First-principles data

ZnBeF$_4$ (I-4)
functional: r2SCAN shifted to the HSE06 gap
energy at which direct absorption first reaches 1 per micrometre: 8.26 eV
calculated absorption onset relative to the band gap: 0.16 eV
energy at which direct absorption first reaches 10 per micrometre: 9.05 eV
α at 589 nm (direct transitions only): 0.00 per μm
ideal PCE at 0.5 μm absorber thickness (direct transitions only): 0.0 %

monoclinic C2H4AgN3S2 (P21/c)
functional: r2SCAN+rVV10 shifted to the HSE06 gap
energy at which direct absorption first reaches 1 per micrometre: 3.80 eV
calculated absorption onset relative to the band gap: 0.06 eV
energy at which direct absorption first reaches 10 per micrometre: 4.60 eV
α at 589 nm (direct transitions only): 0.00 per μm
ideal PCE at 0.5 μm absorber thickness (direct transitions only): 0.3 %

C$_{14}$H$_8$CuF$_4$N$_4$O$_4$ (P-1)
functional: r2SCAN+rVV10 shifted to the HSE06 gap
energy at which direct absorption first reaches 1 per micrometre: 4.07 eV
calculated absorption onset relative to the band gap: 0.34 eV
energy at which direct absorption first reaches 10 per micrometre: 5.17 eV
α at 589 nm (direct transitions only): 0.00 per μm
ideal PCE at 0.5 μm absorber thickness (direct transitions only): 0.1 %

La$_2$O$_2$Te (I4/mmm)
functional: r2SCAN shifted to the HSE06 gap + SOC
energy at which direct absorption first reaches 1 per micrometre: 2.81 eV
calculated absorption onset relative to the band gap: 0.22 eV
energy at which direct absorption first reaches 10 per micrometre: 3.18 eV
α at 589 nm (direct transitions only): 0.00 per μm
ideal PCE at 0.5 μm absorber thickness (direct transitions only): 6.1 %

CsTlSiSe$_2$S (C2/m)
functional: r2SCAN+rVV10 shifted to the HSE06 gap
energy at which direct absorption first reaches 1 per micrometre: 3.26 eV
calculated absorption onset relative to the band gap: 0.19 eV
energy at which direct absorption first reaches 10 per micrometre: 3.44 eV
α at 589 nm (direct transitions only): 0.00 per μm
ideal PCE at 0.5 μm absorber thickness (direct transitions only): 2.3 %

Y$_2$(CO$_3$)$_2$(C$_2$O$_4$)·2H$_2$O (Cmcm)
functional: r2SCAN+rVV10 shifted to the HSE06 gap
energy at which direct absorption first reaches 1 per micrometre: 5.94 eV
calculated absorption onset relative to the band gap: 0.53 eV
energy at which direct absorption first reaches 10 per micrometre: 6.59 eV
α at 589 nm (direct transitions only): 0.00 per μm
ideal PCE at 0.5 μm absorber thickness (direct transitions only): 0.0 %

Bi(HSeO$_3$)(SeO$_3$) (Cmc2$_1$)
functional: r2SCAN shifted to the HSE06 gap + SOC
energy at which direct absorption first reaches 1 per micrometre: 4.76 eV
calculated absorption onset relative to the band gap: 0.22 eV
energy at which direct absorption first reaches 10 per micrometre: 4.99 eV
α at 589 nm (direct transitions only): 0.00 per μm
ideal PCE at 0.5 μm absorber thickness (direct transitions only): 0.0 %

CsClO3 (R3m)
functional: r2SCAN shifted to the HSE06 gap
energy at which direct absorption first reaches 1 per micrometre: 6.99 eV
calculated absorption onset relative to the band gap: 0.00 eV
energy at which direct absorption first reaches 10 per micrometre: 7.24 eV
α at 589 nm (direct transitions only): 0.00 per μm
ideal PCE at 0.5 μm absorber thickness (direct transitions only): 0.0 %

Tl$_2$HfBr$_5$Cl (I4mm)
functional: r2SCAN+rVV10 shifted to the HSE06 gap
energy at which direct absorption first reaches 1 per micrometre: 4.23 eV
calculated absorption onset relative to the band gap: 0.17 eV
energy at which direct absorption first reaches 10 per micrometre: 4.53 eV
α at 589 nm (direct transitions only): 0.00 per μm
ideal PCE at 0.5 μm absorber thickness (direct transitions only): 0.0 %

beta-Sr$_2$CrO$_4$
functional: r2SCAN+U shifted to the HSE06 gap
energy at which direct absorption first reaches 1 per micrometre: 3.63 eV
calculated absorption onset relative to the band gap: 0.05 eV
energy at which direct absorption first reaches 10 per micrometre: 4.01 eV
α at 589 nm (direct transitions only): 0.00 per μm
ideal PCE at 0.5 μm absorber thickness (direct transitions only): 0.6 %

Na$_3$ScMo$_2$O$_6$ (C2/m)
functional: r2SCAN+U shifted to the HSE06 gap
energy at which direct absorption first reaches 1 per micrometre: 3.81 eV
calculated absorption onset relative to the band gap: 0.22 eV
energy at which direct absorption first reaches 10 per micrometre: 3.87 eV
α at 589 nm (direct transitions only): 0.00 per μm
ideal PCE at 0.5 μm absorber thickness (direct transitions only): 0.3 %

C$_{10}$H$_{10}$N$_4$O$_2$S$_2$ (P-1)
functional: r2SCAN+rVV10 shifted to the HSE06 gap
energy at which direct absorption first reaches 1 per micrometre: 4.13 eV
calculated absorption onset relative to the band gap: 0.18 eV
energy at which direct absorption first reaches 10 per micrometre: 4.74 eV
α at 589 nm (direct transitions only): 0.00 per μm
ideal PCE at 0.5 μm absorber thickness (direct transitions only): 0.0 %

TlYIn2Br6 (R3)
functional: r2SCAN+rVV10 shifted to the HSE06 gap
energy at which direct absorption first reaches 1 per micrometre: 3.65 eV
calculated absorption onset relative to the band gap: 0.09 eV
energy at which direct absorption first reaches 10 per micrometre: 3.90 eV
α at 589 nm (direct transitions only): 0.00 per μm
ideal PCE at 0.5 μm absorber thickness (direct transitions only): 0.7 %

CsAcCoO$_4$ (P2$_1$/m)
functional: r2SCAN+U shifted to the HSE06 gap
energy at which direct absorption first reaches 1 per micrometre: 3.20 eV
calculated absorption onset relative to the band gap: 0.04 eV
energy at which direct absorption first reaches 10 per micrometre: 3.64 eV
α at 589 nm (direct transitions only): 0.00 per μm
ideal PCE at 0.5 μm absorber thickness (direct transitions only): 2.7 %

zircon-type ThGeO$_4$
functional: r2SCAN shifted to the HSE06 gap
energy at which direct absorption first reaches 1 per micrometre: 6.10 eV
calculated absorption onset relative to the band gap: 0.28 eV
energy at which direct absorption first reaches 10 per micrometre: 7.04 eV
α at 589 nm (direct transitions only): 0.00 per μm
ideal PCE at 0.5 μm absorber thickness (direct transitions only): 0.0 %

CsBiBe2Cl8 (R-3)
functional: r2SCAN shifted to the HSE06 gap + SOC
energy at which direct absorption first reaches 1 per micrometre: 3.40 eV
calculated absorption onset relative to the band gap: 0.02 eV
energy at which direct absorption first reaches 10 per micrometre: 3.52 eV
α at 589 nm (direct transitions only): 0.00 per μm
ideal PCE at 0.5 μm absorber thickness (direct transitions only): 1.7 %

Ca$_3$Ta$_2$O$_8$ (C2/c)
functional: r2SCAN shifted to the HSE06 gap
energy at which direct absorption first reaches 1 per micrometre: 5.97 eV
calculated absorption onset relative to the band gap: 0.10 eV
energy at which direct absorption first reaches 10 per micrometre: 6.29 eV
α at 589 nm (direct transitions only): 0.00 per μm
ideal PCE at 0.5 μm absorber thickness (direct transitions only): 0.0 %

TlCu(CO$_3$)(OH) (P6$_3$/m)
functional: r2SCAN+rVV10 shifted to the HSE06 gap
energy at which direct absorption first reaches 1 per micrometre: 4.31 eV
calculated absorption onset relative to the band gap: 0.40 eV
energy at which direct absorption first reaches 10 per micrometre: 4.57 eV
α at 589 nm (direct transitions only): 0.00 per μm
ideal PCE at 0.5 μm absorber thickness (direct transitions only): 0.0 %

ordered Hf$_{0.5}$Ti$_{0.5}$O$_2$ (I-4m2)
functional: r2SCAN shifted to the HSE06 gap
energy at which direct absorption first reaches 1 per micrometre: 4.06 eV
calculated absorption onset relative to the band gap: 0.30 eV
energy at which direct absorption first reaches 10 per micrometre: 4.24 eV
α at 589 nm (direct transitions only): 0.00 per μm
ideal PCE at 0.5 μm absorber thickness (direct transitions only): 0.0 %

Ba$_3$SrNb$_2$O$_9$ (P6$_3$/m)
functional: r2SCAN shifted to the HSE06 gap
energy at which direct absorption first reaches 1 per micrometre: 5.26 eV
calculated absorption onset relative to the band gap: 0.08 eV
energy at which direct absorption first reaches 10 per micrometre: 5.81 eV
α at 589 nm (direct transitions only): 0.00 per μm
ideal PCE at 0.5 μm absorber thickness (direct transitions only): 0.0 %

RaSi6N8 (Imm2)
functional: r2SCAN shifted to the HSE06 gap
energy at which direct absorption first reaches 1 per micrometre: 4.95 eV
calculated absorption onset relative to the band gap: 0.38 eV
energy at which direct absorption first reaches 10 per micrometre: 5.64 eV
α at 589 nm (direct transitions only): 0.00 per μm
ideal PCE at 0.5 μm absorber thickness (direct transitions only): 0.0 %

C28H32ClCuN8S4 (I-4)
functional: r2SCAN+rVV10 shifted to the HSE06 gap
energy at which direct absorption first reaches 1 per micrometre: 3.84 eV
calculated absorption onset relative to the band gap: 0.05 eV
energy at which direct absorption first reaches 10 per micrometre: 3.88 eV
α at 589 nm (direct transitions only): 0.00 per μm
ideal PCE at 0.5 μm absorber thickness (direct transitions only): 0.2 %

Na$_3$Li$_3$CdCl$_8$ (R-3m)
functional: r2SCAN shifted to the HSE06 gap
energy at which direct absorption first reaches 1 per micrometre: 5.95 eV
calculated absorption onset relative to the band gap: 0.32 eV
energy at which direct absorption first reaches 10 per micrometre: 6.66 eV
α at 589 nm (direct transitions only): 0.00 per μm
ideal PCE at 0.5 μm absorber thickness (direct transitions only): 0.0 %

LiSGaF (LiSrGaF6) (P-31c)
functional: r2SCAN shifted to the HSE06 gap
energy at which direct absorption first reaches 1 per micrometre: 9.11 eV
calculated absorption onset relative to the band gap: 0.16 eV
energy at which direct absorption first reaches 10 per micrometre: 9.53 eV
α at 589 nm (direct transitions only): 0.00 per μm
ideal PCE at 0.5 μm absorber thickness (direct transitions only): 0.0 %